PET-OMAD-S (machine-learned potential) predicts that rhombohedral V2MoN3 (No. 155) has a unit cell volume (hexagonal axes, Z = 3) of 159.7 Å³.
DFT (r2SCAN) gives orthorhombic HfTi2B4 (No. 71) a unit cell volume of 144.5 Å³, a number of formula units Z of 2 and a volume per atom of 10.32 Å³.
SOGGA gives ZnSiO3 (Amm2) a volume of the conventional unit cell of 130.1 Å³ and a number of formula units Z of 2.
r2SCAN+rVV10 gives monoclinic RbTlSiS3 (No. 12) a volume of the unit cell (Z = 4) of 664.6 Å³ and a volume per atom of 27.69 Å³.